HSE06 + spin-orbit coupling gives the InxGa1−xAs (x = 0.5625)/InxAl1−xAs (x = 0.3125) heterojunction, strained to In0.625Al0.375As (001) an electron barrier from the first layer into the second of 0.801 eV, a hole barrier from the first layer into the second of 0.275 eV, a theoretical first layer's gap of 0.540 eV and a theoretical second layer's gap of 1.62 eV.